First-principles data

r²SCAN predicts that TlSrInCl6 (P-31c) has a r²SCAN bandgap excluding SOC of 3.64 eV.
r²SCAN predicts that CsRb2I3 (P-3m1) has a r²SCAN bandgap excluding SOC of 4.53 eV.